Computed values

formula  space group  system  method  d_max from P to its first coordination shell [angstrom]  strain perpendicular to the (100) plane [%]
InGa₂P₃  No. 36  +2.4% (100) biaxial strain  DFT-r2SCAN  2.595  -1.229